{"formula": "lead mercury telluride PbHg₂Te₃", "sg": "P3̄m1, No. 164", "case": "3 GPa", "xc": "r²SCAN", "cell length a [Å]": 4.336, "unit-cell parameter c [Å]": 10.55, "ρ [g/cc]": 9.578, "average distance from each atom to its closest neighbor [Å]": 3.037, "d_min(Te–first shell) [Å]": 3.003, "longest Te bond length in the first coordination shell [Å]": 3.144}
{"formula": "Hg3Zn3Se4Te2", "sg": "P3m1", "case": "-1.5% uniaxial strain along [0001]", "xc": "r²SCAN", "cell length a [Å]": 4.313, "unit-cell parameter c [Å]": 20.73, "ρ [g/cc]": 6.806, "average distance from each atom to its closest neighbor [Å]": 2.540, "d_min(Te–first shell) [Å]": 2.632, "longest Te bond length in the first coordination shell [Å]": 2.792}